According to r²SCAN+U+rVV10, monoclinic Tl₂Mn₃Br₈ in C2/m has a total spin moment of 0.00 μB per formula unit. According to LDA, Mn2AuN in R-3m (remark: another spin order may be lower) has a total spin moment of 4.36 μB/formula unit. At the r²SCAN level, Rh2PdH2 in I-4m2 shows a magnetic moment per formula unit of 1.65 μB. At the r²SCAN level, monoclinic Mg₂Zr₃As₅ in C2/m shows a total spin moment of 0.00 μB per formula unit.